First-principles data

Compound, Symmetry, Method, Bulk modulus [GPa]
monoclinic CoC5H5O4NS·3H2O, "P21, #4", r2SCAN+rVV10, 27
rhombohedral EuOF, -, r2SCAN, 129